Simulation summary

compound & symmetry & functional & Fermi-level density of states [per eV per atom] \\
\hline
Zr2Ru5GeB2 & P4/mbm & r²SCAN & 0.34 \\
Co$_{3}$FeZr$_{2}$ & R$\bar{3}$m, #166 & r²SCAN & 0.73 \\
AuPt$_{2}$Ir & R$\bar{3}$m, #166 & r²SCAN & 0.97 \\
AlB2-type Ga$_{2}$Ca & P6/mmm, #191 & r²SCAN & 0.45 \\
Ba3Mg7Au4 & C2/m & r²SCAN & 0.61 \\
CuNi$_{4}$Co & P4/mmm, #123 & r²SCAN & 1.18 \\
Al$_{2}$Au$_{7}$Cu$_{2}$ & Immm, #71 & r²SCAN & 0.26 \\
Pt$_{12}$VSc$_{3}$ & P4/mmm, #123 & r²SCAN & 0.67 \\
RhIr3Ga4 & P4/mmm & r²SCAN & 0.34 \\
AlSc$_{3}$ & P6$_{3}$/mmc, #194 & r²SCAN & 0.88 \\
Zn$_{2}$Mo & Fd$\bar{3}$m, #227 & r²SCAN & 0.33 \\
Al$_{2}$Ga$_{3}$Zn$_{3}$ & P$\bar{1}$, #2 & r²SCAN & 0.32 \\
Ca3ZrRh4 & P4/mmm & r²SCAN & 0.38 \\
ScBa$_{5}$Se$_{6}$ & C2/m, #12 & r2SCAN+rVV10 & 0.27 \\
SnP$_{2}$ & Pa$\bar{3}$, #205 & r²SCAN & 0.19 \\
La4Ag2In5 & P2/m & r²SCAN & 0.79 \\
Ti$_{4}$Sb$_{2}$N & I4/mmm, #139 & r²SCAN & 0.66 \\
Sr2HfTaO6 & Fm-3m & r²SCAN & 0.20 \\
Ta2PtS5 & Cmcm & r2SCAN+rVV10 & 0.10 \\
RuSrN$_{3}$ & P2/m, #10 & r²SCAN & 0.34 \\
YSn3 & Amm2 & r²SCAN & 0.45 \\
CoPt4 & R-3m & r²SCAN & 1.14 \\
Co$_{6}$Sc$_{3}$P$_{5}$ & Pmmn, #59 & r²SCAN & 0.51 \\
Rh$_{7}$Sr$_{3}$B$_{2}$ & R$\bar{3}$m, #166 & r²SCAN & 0.60 \\
Sn4As6P & Cc & r2SCAN+rVV10 & 0.27 \\
Sr2AuAl7 & P-4m2 & r²SCAN & 0.23 \\
Ti4NbIn3 & I4/mmm & r²SCAN & 0.48 \\
SrRh4As3 & P4/mmm & r²SCAN & 0.36 \\
Ba2SrTaO6 & P21/c & r²SCAN & 0.42 \\
GaNi$_{6}$Y$_{2}$ & C2/m, #12 & r²SCAN & 0.53 \\
C$_{20}$H$_{20}$AsF$_{6}$O$_{4}$S$_{8}$ & P$\bar{1}$, #2 & r2SCAN+rVV10 & 0.060 \\
Pt$_{4}$Ca$_{2}$P$_{3}$ & I$\bar{4}$m2, #119 & r²SCAN & 0.58 \\